Calculated properties

Compound, Symmetry, Case, Theory, Remark, Result
MgTaRh2, P4/mmm, -, PET-OMAD-S (machine-learned potential), -, minimum optical phonon frequency ω_min at the Γ point (imaginary modes negative) 119.8 cm⁻¹
tetragonal TiNbRu2, "P4/mmm, no. 123", "(110) face, 4.3 Å film", hybrid DFT (HSE06), doubtful: it includes the strain energy of another functional's geometry, E_surf 2.4 J/m^2
trigonal Ge3SiO8, "P3221, no. 154", "fluorine-on-oxygen substitution (F_O), site 6c at 0.19 0.55 0.92", hybrid DFT (HSE06), -, transition level ε(+1/-1) measured from the VBM 4.07 eV; transition level ε(+1/-1) measured down from the CBM 1.87 eV
Cr3Te2S2, C2/m, -, hybrid DFT (HSE06), -, calculated band gap in one spin channel 1.76 eV